[r2SCAN meta-GGA] orthorhombic Sn2AlSr2 (space group No. 72): states at Fermi level with spin-orbit coupling = 0.62 per eV per atom
[r2SCAN meta-GGA] tetragonal La5Si2Bi (space group No. 140): states at Fermi level with spin-orbit coupling = 0.95 per eV per atom
[r2SCAN meta-GGA] monoclinic Sn2Co2Y (space group No. 11): states at Fermi level with spin-orbit coupling = 0.63 per eV per atom
[r2SCAN meta-GGA] rhombohedral BiGa3In3 (space group No. 148): states at Fermi level with spin-orbit coupling = 0.43 per eV per atom
[r2SCAN+rVV10] PtIrSe4 (space group P2/m): states at Fermi level with spin-orbit coupling = 0.26 per eV per atom
[r2SCAN meta-GGA] monoclinic Ti4Hf2C3P3 (space group No. 15): states at Fermi level with spin-orbit coupling = 0.55 per eV per atom, cohesive energy with spin-orbit coupling = 6.44 eV/atom
[r2SCAN meta-GGA] cubic WTa15 (space group No. 221): states at Fermi level with spin-orbit coupling = 1.23 per eV per atom, cohesive energy with spin-orbit coupling = 7.53 eV/atom
[r2SCAN meta-GGA] orthorhombic Sn6Cu3La2 (space group No. 63): states at Fermi level with spin-orbit coupling = 0.30 per eV per atom